DFT results

Calculations on La₂YIn₉ (P4/mmm, tetragonal) with r2SCAN yield a volume of 26 Å³/atom.